Computed values

Within r²SCAN, NASICON-type silver titanium phosphate (AgTi2(PO4)3) is found to have a phonon entropy S$_{ph}$(50 K) of 40 J/(mol K), a phonon entropy S$_{ph}$(100 K) of 101 J/(mol K), a phonon entropy S$_{ph}$(200 K) of 225 J/(mol K), a phonon entropy S$_{ph}$(298 K) of 329 J/(mol K), a phonon entropy S$_{ph}$(600 K) of 572 J/(mol K) and a phonon entropy S$_{ph}$(1000 K) of 781 J/(mol K).
Within r²SCAN, dipotassium trithionate (K$_{2}$S$_{3}$O$_{6}$) (Pnma, no. 62) is found to have a phonon entropy S$_{ph}$(50 K) of 44 J/(mol K), a phonon entropy S$_{ph}$(100 K) of 109 J/(mol K), a phonon entropy S$_{ph}$(200 K) of 208 J/(mol K), a phonon entropy S$_{ph}$(298 K) of 280 J/(mol K), a phonon entropy S$_{ph}$(600 K) of 434 J/(mol K) and a phonon entropy S$_{ph}$(1000 K) of 563 J/(mol K).
AsCuTe (Pnma, no. 62) was studied in r²SCAN, where its phonon entropy S$_{ph}$(50 K) equals 17.1 J/(mol K), its phonon entropy S$_{ph}$(100 K) equals 45.6 J/(mol K), its phonon entropy S$_{ph}$(200 K) equals 88.5 J/(mol K), its phonon entropy S$_{ph}$(298 K) equals 116.7 J/(mol K), its phonon entropy S$_{ph}$(600 K) equals 167.7 J/(mol K) and its phonon entropy S$_{ph}$(1000 K) equals 205.8 J/(mol K).
ordered Sr$_{0.5}$Ca$_{0.5}$S (P4/nmm, no. 129) was studied in r2SCAN+rVV10, where its phonon entropy S$_{ph}$(50 K) equals 4.2 J/(mol K), its phonon entropy S$_{ph}$(100 K) equals 18.0 J/(mol K), its phonon entropy S$_{ph}$(200 K) equals 43.8 J/(mol K), its phonon entropy S$_{ph}$(298 K) equals 61.8 J/(mol K), its phonon entropy S$_{ph}$(600 K) equals 95.4 J/(mol K) and its phonon entropy S$_{ph}$(1000 K) equals 120.6 J/(mol K).
Within r²SCAN, Pt2Al3 (P-3m1) is found to have a phonon entropy S$_{ph}$(50 K) of 12.5 J/(mol K), a phonon entropy S$_{ph}$(100 K) of 44.0 J/(mol K), a phonon entropy S$_{ph}$(200 K) of 102.5 J/(mol K), a phonon entropy S$_{ph}$(298 K) of 145.0 J/(mol K), a phonon entropy S$_{ph}$(600 K) of 227.5 J/(mol K) and a phonon entropy S$_{ph}$(1000 K) of 290.0 J/(mol K).
AgSTeY (R$\bar{3}$m, no. 166) was studied in r2SCAN+rVV10, where its phonon entropy S$_{ph}$(50 K) equals 28.4 J/(mol K), its phonon entropy S$_{ph}$(100 K) equals 69.2 J/(mol K), its phonon entropy S$_{ph}$(200 K) equals 126.0 J/(mol K), its phonon entropy S$_{ph}$(298 K) equals 163.2 J/(mol K), its phonon entropy S$_{ph}$(600 K) equals 231.2 J/(mol K) and its phonon entropy S$_{ph}$(1000 K) equals 281.6 J/(mol K).
Within r²SCAN, Ba$_{3}$Lu$_{4}$O$_{9}$ (R32, no. 155) is found to have a phonon entropy S$_{ph}$(50 K) of 58 J/(mol K), a phonon entropy S$_{ph}$(100 K) of 158 J/(mol K), a phonon entropy S$_{ph}$(200 K) of 330 J/(mol K), a phonon entropy S$_{ph}$(298 K) of 458 J/(mol K), a phonon entropy S$_{ph}$(600 K) of 712 J/(mol K) and a phonon entropy S$_{ph}$(1000 K) of 910 J/(mol K).
YSc(AsO4)2 (I-4m2) was studied in r²SCAN, where its phonon entropy S$_{ph}$(50 K) equals 10 J/(mol K), its phonon entropy S$_{ph}$(100 K) equals 49 J/(mol K), its phonon entropy S$_{ph}$(200 K) equals 142 J/(mol K), its phonon entropy S$_{ph}$(298 K) equals 220 J/(mol K), its phonon entropy S$_{ph}$(600 K) equals 392 J/(mol K) and its phonon entropy S$_{ph}$(1000 K) equals 535 J/(mol K).
Within r²SCAN, O$_{24}$P$_{6}$SrZr$_{4}$ (R$\bar{3}$, no. 148) is found to have a phonon entropy S$_{ph}$(50 K) of 56 J/(mol K), a phonon entropy S$_{ph}$(100 K) of 175 J/(mol K), a phonon entropy S$_{ph}$(200 K) of 416 J/(mol K), a phonon entropy S$_{ph}$(298 K) of 620 J/(mol K), a phonon entropy S$_{ph}$(600 K) of 1088 J/(mol K) and a phonon entropy S$_{ph}$(1000 K) of 1494 J/(mol K).
Within r2SCAN+U, AgF$_{4}$Mn (P2$_{1}$/c, no. 14) is found to have a phonon entropy S$_{ph}$(50 K) of 24.6 J/(mol K), a phonon entropy S$_{ph}$(100 K) of 62.4 J/(mol K), a phonon entropy S$_{ph}$(200 K) of 127.2 J/(mol K), a phonon entropy S$_{ph}$(298 K) of 175.8 J/(mol K), a phonon entropy S$_{ph}$(600 K) of 272.4 J/(mol K) and a phonon entropy S$_{ph}$(1000 K) of 346.8 J/(mol K).
Zr2O(PO4)2 (Cmce) was studied in r²SCAN, where its phonon entropy S$_{ph}$(50 K) equals 10 J/(mol K), its phonon entropy S$_{ph}$(100 K) equals 48 J/(mol K), its phonon entropy S$_{ph}$(200 K) equals 135 J/(mol K), its phonon entropy S$_{ph}$(298 K) equals 212 J/(mol K), its phonon entropy S$_{ph}$(600 K) equals 387 J/(mol K) and its phonon entropy S$_{ph}$(1000 K) equals 538 J/(mol K).
ordered In$_{0.2}$Al$_{0.8}$Sb (Imm2, no. 44) was studied in r2SCAN+rVV10, where its phonon entropy S$_{ph}$(50 K) equals 10.8 J/(mol K), its phonon entropy S$_{ph}$(100 K) equals 26.6 J/(mol K), its phonon entropy S$_{ph}$(200 K) equals 51.8 J/(mol K), its phonon entropy S$_{ph}$(298 K) equals 69.4 J/(mol K), its phonon entropy S$_{ph}$(600 K) equals 102.8 J/(mol K) and its phonon entropy S$_{ph}$(1000 K) equals 127.8 J/(mol K).
Within r²SCAN, ekanite (Ca$_{2}$O$_{20}$Si$_{8}$Th) is found to have a phonon entropy S$_{ph}$(50 K) of 40 J/(mol K), a phonon entropy S$_{ph}$(100 K) of 130 J/(mol K), a phonon entropy S$_{ph}$(200 K) of 329 J/(mol K), a phonon entropy S$_{ph}$(298 K) of 505 J/(mol K), a phonon entropy S$_{ph}$(600 K) of 918 J/(mol K) and a phonon entropy S$_{ph}$(1000 K) of 1274 J/(mol K).
Within r²SCAN, HfO$_{5}$Y$_{2}$ (Pnma, no. 62) is found to have a phonon entropy S$_{ph}$(50 K) of 13.6 J/(mol K), a phonon entropy S$_{ph}$(100 K) of 46.4 J/(mol K), a phonon entropy S$_{ph}$(200 K) of 116.0 J/(mol K), a phonon entropy S$_{ph}$(298 K) of 173.6 J/(mol K), a phonon entropy S$_{ph}$(600 K) of 296.0 J/(mol K) and a phonon entropy S$_{ph}$(1000 K) of 393.6 J/(mol K).
Within r²SCAN, plumbic oxide (PbO$_{2}$) (C2/m, no. 12) is found to have a phonon entropy S$_{ph}$(50 K) of 9.0 J/(mol K), a phonon entropy S$_{ph}$(100 K) of 24.0 J/(mol K), a phonon entropy S$_{ph}$(200 K) of 51.3 J/(mol K), a phonon entropy S$_{ph}$(298 K) of 73.8 J/(mol K), a phonon entropy S$_{ph}$(600 K) of 120.3 J/(mol K) and a phonon entropy S$_{ph}$(1000 K) of 157.2 J/(mol K). As measured, PbO2 (P42/mnm) has a standard entropy of 68.6 J/(mol K) (298.15 K).
TaMnFeSn (F-43m) was studied in r²SCAN, where its phonon entropy S$_{ph}$(50 K) equals 10.0 J/(mol K), its phonon entropy S$_{ph}$(100 K) equals 40.4 J/(mol K), its phonon entropy S$_{ph}$(200 K) equals 93.6 J/(mol K), its phonon entropy S$_{ph}$(298 K) equals 130.0 J/(mol K), its phonon entropy S$_{ph}$(600 K) equals 197.6 J/(mol K) and its phonon entropy S$_{ph}$(1000 K) equals 248.0 J/(mol K).
Within r²SCAN, La$_{2}$O$_{5}$Pt$_{2}$ (P4$_{2}$/m, no. 84) is found to have a phonon entropy S$_{ph}$(50 K) of 18.9 J/(mol K), a phonon entropy S$_{ph}$(100 K) of 62.1 J/(mol K), a phonon entropy S$_{ph}$(200 K) of 144.0 J/(mol K), a phonon entropy S$_{ph}$(298 K) of 210.6 J/(mol K), a phonon entropy S$_{ph}$(600 K) of 350.1 J/(mol K) and a phonon entropy S$_{ph}$(1000 K) of 460.8 J/(mol K).
Within r²SCAN, C$_{2}$K$_{2}$Pd (P$\bar{3}$m1, no. 164) is found to have a phonon entropy S$_{ph}$(50 K) of 25.5 J/(mol K), a phonon entropy S$_{ph}$(100 K) of 64.0 J/(mol K), a phonon entropy S$_{ph}$(200 K) of 121.0 J/(mol K), a phonon entropy S$_{ph}$(298 K) of 161.0 J/(mol K), a phonon entropy S$_{ph}$(600 K) of 238.0 J/(mol K) and a phonon entropy S$_{ph}$(1000 K) of 298.0 J/(mol K).
IrSbS4 (C2/m) was studied in r2SCAN+rVV10, where its phonon entropy S$_{ph}$(50 K) equals 12.6 J/(mol K), its phonon entropy S$_{ph}$(100 K) equals 40.8 J/(mol K), its phonon entropy S$_{ph}$(200 K) equals 103.8 J/(mol K), its phonon entropy S$_{ph}$(298 K) equals 153.6 J/(mol K), its phonon entropy S$_{ph}$(600 K) equals 251.4 J/(mol K) and its phonon entropy S$_{ph}$(1000 K) equals 326.4 J/(mol K).
Within r²SCAN, HfN$_{2}$Zn (P3m1, no. 156) is found to have a phonon entropy S$_{ph}$(50 K) of 7.6 J/(mol K), a phonon entropy S$_{ph}$(100 K) of 26.0 J/(mol K), a phonon entropy S$_{ph}$(200 K) of 60.0 J/(mol K), a phonon entropy S$_{ph}$(298 K) of 88.4 J/(mol K), a phonon entropy S$_{ph}$(600 K) of 148.8 J/(mol K) and a phonon entropy S$_{ph}$(1000 K) of 197.6 J/(mol K).
Within r2SCAN+rVV10, FOP (P2$_{1}$, no. 4) is found to have a phonon entropy S$_{ph}$(50 K) of 10.5 J/(mol K), a phonon entropy S$_{ph}$(100 K) of 24.6 J/(mol K), a phonon entropy S$_{ph}$(200 K) of 48.0 J/(mol K), a phonon entropy S$_{ph}$(298 K) of 66.6 J/(mol K), a phonon entropy S$_{ph}$(600 K) of 109.2 J/(mol K) and a phonon entropy S$_{ph}$(1000 K) of 144.6 J/(mol K).
Within r2SCAN+U, BaF$_{5}$Ni (P2$_{1}$2$_{1}$2$_{1}$, no. 19) is found to have a phonon entropy S$_{ph}$(50 K) of 16.1 J/(mol K), a phonon entropy S$_{ph}$(100 K) of 52.5 J/(mol K), a phonon entropy S$_{ph}$(200 K) of 123.2 J/(mol K), a phonon entropy S$_{ph}$(298 K) of 177.8 J/(mol K), a phonon entropy S$_{ph}$(600 K) of 289.1 J/(mol K) and a phonon entropy S$_{ph}$(1000 K) of 375.2 J/(mol K).
CsNaSe (P4/nmm) was studied in r2SCAN+rVV10, where its phonon entropy S$_{ph}$(50 K) equals 27.0 J/(mol K), its phonon entropy S$_{ph}$(100 K) equals 62.1 J/(mol K), its phonon entropy S$_{ph}$(200 K) equals 108.0 J/(mol K), its phonon entropy S$_{ph}$(298 K) equals 136.5 J/(mol K), its phonon entropy S$_{ph}$(600 K) equals 188.1 J/(mol K) and its phonon entropy S$_{ph}$(1000 K) equals 226.2 J/(mol K).
Within r2SCAN+U, VS3O9 (Cc) is found to have a phonon entropy S$_{ph}$(50 K) of 30 J/(mol K), a phonon entropy S$_{ph}$(100 K) of 82 J/(mol K), a phonon entropy S$_{ph}$(200 K) of 177 J/(mol K), a phonon entropy S$_{ph}$(298 K) of 255 J/(mol K), a phonon entropy S$_{ph}$(600 K) of 428 J/(mol K) and a phonon entropy S$_{ph}$(1000 K) of 577 J/(mol K).